Calculated properties

According to r2SCAN with HSE06 band edges, the TiPt₃/β-Ga₂O₃ (100) metal-semiconductor junction (remark: this method failed its lab check) has an n-type barrier height of 0.65 eV and a p-type barrier height of 3.53 eV.
According to r2SCAN+rVV10 with HSE06 band edges, the orthorhombic YGe (111)/tetragonal Ga₂AsP (100) [zincblende (110)] interface (remark: this method failed a lab check: a barrier's change between two metals on one substrate) has an n-type barrier height of 1.23 eV and a p-type barrier height of 0.532 eV.
At the r2SCAN+rVV10 with HSE06 band edges level, the face-centered cubic Ag (100)/orthorhombic LaYO₃ (100) interface (remark: this method failed a lab check: a barrier's change between two metals on one substrate) shows an n-type barrier height of 2.99 eV and a p-type barrier height of 3.36 eV.
At the r2SCAN with HSE06 band edges level, the Er₃Si₅/Si (001) metal-semiconductor junction, with Sn segregated at the interface (remark: this method failed its lab check; 4f levels left out) shows an n-type barrier height of 0.31 eV and a p-type barrier height of 0.80 eV.